Computed values

Compound & Symmetry & Functional & Result \\
\hline
Ni₃AuCu₂ & P6/mmm & r2SCAN & unit cell volume (Z = 1) 83.65 Å³ \\
AgGa & Pm3̄m & vdW-DF-cx & unit cell volume 34.97 Å³; number of atoms in the cell 2 \\
Ag2InAlO4 & Pbcn & r2SCAN & unit cell volume 814.1 Å³; number of formula units Z 8 \\
zinc-blende AlP & - & LDA & unit cell volume (Z = 4) 160.0 Å³ \\
Fe₂Ga₃Al₅ & P2₁ & r2SCAN & unit cell volume 1282 Å³; number of atoms in the cell 80 \\
ScGe₂SbS₅ & Cm & optPBE-vdW & unit cell volume 423.2 Å³; number of atoms in the cell 18; volume per atom 23.51 Å³ \\
Ba₂STe & R3̄m & PBEsol & unit cell volume (hexagonal axes) 437.1 Å³; number of atoms in the cell 12 \\
GaAlSe₃ & Cmc2₁ & HSE06+D3 & unit cell volume (Z = 4) 436.4 Å³; volume per atom 21.82 Å³ \\
Al & Fm3̄m & PBEsol & unit cell volume (4 atoms) 64.71 Å³ \\
Hf₃ZrO₈ & P4̄2m & CHGNet 0.3.0 (machine-learned potential) & unit cell volume 137.2 Å³; number of atoms in the cell 12 \\
Li₂InGaSe₂Te₂ & Aem2 & HSE06 & unit cell volume (32 atoms) 905.1 Å³ \\
Y3CuZn2 & P4/mmm & r2SCAN+SOC & unit cell volume (Z = 1) 132.0 Å³; volume per atom 22.00 Å³ \\
Ag₅GaCl₈ & I4̄ & r2SCAN+rVV10 & unit cell volume (Z = 2) 755.2 Å³ \\
Ge₃Mo₄S₁₁ & P3 & r2SCAN+rVV10 & unit cell volume 383.0 Å³; number of formula units Z 1; volume per atom 21.28 Å³ \\
Cr₄Al & I4/m & r2SCAN & unit cell volume 132.0 Å³; number of atoms in the cell 10 \\
InGaBN₃ & P6₃/m & rev-vdW-DF2 & unit cell volume (Z = 2) 168.1 Å³ \\
wurtzite GaN & P63mc & PBE & unit cell volume (4 atoms) 47.17 Å³; volume per atom 11.79 Å³ \\
In₅GaSb₅As & P3m1 & N12 & unit cell volume 392.3 Å³; number of atoms in the cell 12; volume per atom 32.69 Å³ \\
In₃Ga₄As₃Sb₄ & R3m & PET-OMAD-S (machine-learned potential) & unit cell volume (hexagonal axes, Z = 3) 1195 Å³ \\
TaCoIr & P6₃/mmc & r2SCAN & unit cell volume 83.40 Å³; number of formula units Z 2 \\
PdPbF6 & R-3m & PBEsol & unit cell volume (hexagonal axes) 320.2 Å³; number of formula units Z 3 \\
Rh2O3(II)-type Ga₂O₃ & - & r2SCAN+D4 & unit cell volume 186.1 Å³; number of formula units Z 4; volume per atom 9.304 Å³ \\
In₃GaAs₃Sb & Pmm2 & HSE06 & unit cell volume 228.1 Å³; number of formula units Z 1; volume per atom 28.51 Å³ \\
CaLaGa₄ & Immm & r2SCAN & unit cell volume (12 atoms) 282.5 Å³; volume per atom 23.54 Å³ \\
W₃Ru₂Al₃ & Pmm2 & PET-OMat-S (machine-learned potential) & unit cell volume (Z = 1) 119.5 Å³ \\
InGa₂Al₂Sb₅ & Imm2 & MACE-MPA-0 (machine-learned potential) & unit cell volume 619.8 Å³; number of formula units Z 2 \\
SrTiN₂ & P4/nmm & PBE+D2 & unit cell volume (8 atoms) 114.7 Å³; volume per atom 14.34 Å³ \\
B₆P₂AsSb₃ & P3m1 & HSE06 & unit cell volume 180.1 Å³; number of formula units Z 1; volume per atom 15.01 Å³ \\
Ni₃Cu & P4/mmm & MEAM (force field) & unit cell volume (Z = 1) 44.51 Å³; volume per atom 11.13 Å³ \\
K₂LiAgSe₂ & P4̄m2 & PET-MAD-S 1.6 (machine-learned potential) & unit cell volume (6 atoms) 153.7 Å³ \\
In₂Sn & C2/m & PBEsol & unit cell volume 311.2 Å³; number of atoms in the cell 12 \\
WO₃ & Cmcm & PBEsol & unit cell volume 223.5 Å³; number of atoms in the cell 16 \\